Simulation summary

We ran r2SCAN on Ag3Au3In in P63/m and found that its mean Bader atomic volume of silver is 16.8 Å³, its mean Bader atomic volume of gold is 19.3 Å³ and its mean Bader atomic volume of indium is 17.0 Å³. We ran HSE06 on AgIn4AlSe8 in P-42m and found that its calculated direct gap Eg,dir is 1.477 eV. When a carbon-on-nitrogen substitution in barium azide in P21/m (Wyckoff 2e, x = 0.35, y = 0.25, z = 0.89, equilibrated with the competing phases the compound would decompose into) is calculated with r2SCAN with HSE06 band edges, the formation energy (charge 0, Fermi level at VBM) is 2.32 eV and the formation energy (charge -1, Fermi level at VBM) is 3.93 eV. When Pb2MnAlS5 in Cmc21 is calculated with r2SCAN, the 3p orbital population per S atom (occupied states) is 4.7 and the centre of gravity of the occupied S 3p states with respect to the top of the valence band is -2.74 eV. We ran r2SCAN on BiO6PdSb in P312 and found that its single-crystal elastic constant C11 is 270 GPa, its single-crystal elastic constant C12 is 135 GPa, its single-crystal elastic constant C13 is 108 GPa, its single-crystal elastic constant C33 is 170 GPa, its single-crystal elastic constant C44 is 74.1 GPa and its single-crystal elastic constant C15 is 17.1 GPa. When CaGe2Mg2 in I4/mmm is calculated with r2SCAN, the bulk modulus B0 is 53 GPa. We ran r2SCAN on Au3Pd2Sn8 in P2/m and found that its E_f is -0.20 eV/atom. We ran r2SCAN on Li2LaNpO6 in R-3 and found that its 5d orbital population per La atom (occupied states) is 1.0, its centre of gravity of the occupied La 5d states with respect to the top of the valence band is -2.37 eV, its 4f orbital population per La atom (occupied states) is 0.2, its centre of gravity of the occupied La 4f states with respect to the top of the valence band is -1.32 eV, its 6d orbital population per Np atom (occupied states) is 1.7 and its centre of gravity of the occupied Np 6d states with respect to the top of the valence band is -3.17 eV.